Within HSEsol, triclinic MnCu3Si8P12 (space group P1, #1) is found to have a volume of the conventional unit cell (Z = 1) of 429.8 Å³ and a volume per atom of 17.91 Å³. orthorhombic Mn4InAlB4 (space group Cmmm, #65) was studied in PET-OMat-S (machine-learned potential), where its conventional cell volume equals 197.0 Å³, its number of formula units Z equals 2 and its volume per atom equals 9.849 Å³. Within DFT-r2SCAN, tetragonal AcNiGa (space group P4/nmm, #129) is found to have a volume of the unit cell (6 atoms) of 139.9 Å³ and a volume per atom of 23.31 Å³. tetragonal Ca2Pd4AgSn3 (space group P-4m2, #115) was studied in DFT-r2SCAN, where its volume of the conventional unit cell (Z = 1) equals 217.3 Å³ and its volume per atom equals 21.73 Å³.